Simulation summary

Nb₄O₅(101)/GeS₂(001) stack by r2SCAN+rVV10 (remark: this method failed a lab check: work of separation) -> work of separation 1.44 J/m2
HoTe(100)/rhombohedral CuAlO₂(112̄0) stack by r2SCAN+rVV10 (remark: this method failed a lab check: work of separation) -> work of separation 0.944 J/m2
BaPdS₂(010)/ScAl₃N₄(010) [wurtzite (11-20)] stack by r2SCAN+rVV10 -> work of separation 0.78 J/m2, minimum atom–atom distance between film and substrate 2.55 Å, interface dipole -0.99 eV
Ru(0001)/Mo₃Ge(111) stack by r2SCAN+rVV10 -> work of separation 4.97 J/m2, minimum atom–atom distance between film and substrate 2.53 Å, ΔΦ (Ru relative to Mo₃Ge) 1.19 eV
WSi₂(110)/Rb₂PtCl₆(111) stack by r2SCAN+rVV10 (remark: this method failed a lab check: work of separation) -> work of separation 0.80 J/m2
ZrN(100)/MoSi₂(001) stack by r2SCAN+rVV10 -> work of separation 2.97 J/m2, minimum atom–atom distance between film and substrate 1.85 Å, ΔΦ (ZrN relative to MoSi₂) -2.43 eV
Cu(111) deposited on YF₃(010) by r2SCAN+rVV10 (remark: this method failed a lab check: a work of adhesion's change between two substrates) -> work of separation 0.39 J/m2, adhesion energy Wad (capped at twice the metal's surface energy) 0.39 J/m2, θc 142 °
ScPt₃(111)/W₅Si₃(101) stack by r2SCAN+rVV10 -> work of separation 4.18 J/m2, minimum atom–atom distance between film and substrate 2.39 Å, ΔΦ (ScPt₃ relative to W₅Si₃) 0.23 eV
AlInP₂(100) [zincblende (110)]/InSe(0001) [P6₃/mmc] stack by r2SCAN+rVV10 -> work of separation 0.21 J/m2, minimum atom–atom distance between film and substrate 3.36 Å, interface dipole 0.07 eV
Cd(0001) deposited on Pt₂Si(112) by r2SCAN+rVV10 -> work of separation 1.76 J/m2, adhesion energy Wad (capped at twice the metal's surface energy) 0.92 J/m2, θc 0 °, interlayer distance at the interface 2.44 Å
CoSi₂(111)/Ag₂GeS₃(010) stack by r2SCAN+rVV10 (remark: this method failed a lab check: work of separation) -> work of separation 1.42 J/m2
Pm-3m RuAl(110) on Fdd2 Ag2O3(010) by r2SCAN+rVV10 (remark: this method failed a lab check: work of separation) -> work of separation 7.07 J/m2